We ran r2SCAN on Li2S (Pnma) and found that its cell volume is 174.5 Å³ and its number of atoms in the cell is 12.

When RhBi$_{3}$ (Pnma) is calculated with r²SCAN+rVV10, the volume of the conventional unit cell is 431.2 Å³ and the number of formula units Z is 4.

When Co(IO$_{3}$)$_{2}$ (P2$_{1}$) is calculated with r2SCAN, the volume of the conventional unit cell (Z = 2) is 265.0 Å³ and the volume per atom is 14.72 Å³.

We ran PET-OMat-S (machine-learned potential) on FeRuPt (I4mm) (remark: not the ground state) and found that its unit-cell volume is 79.31 Å³ and its number of atoms in the cell is 6.

When Hg$_{2}$ZnS$_{2}$Se (I4mm) is calculated with PBEsol, the volume of the unit cell (Z = 2) is 240.8 Å³ and the volume per atom is 20.07 Å³.

When In$_{2}$Ga$_{2}$AlN$_{5}$ (R3m) is calculated with GFN1-xTB (tight binding), the unit cell volume (hexagonal axes) is 433.3 Å³ and the number of formula units Z is 3.

When ZrTa$_{14}$Nb (Cmmm) is calculated with r2SCAN, the unit-cell volume is 585.0 Å³ and the number of formula units Z is 2.

When MoZn2Cu (I4/mmm) is calculated with PBEsol, the cell volume V is 108.5 Å³, the number of formula units Z is 2 and the volume per atom is 13.56 Å³.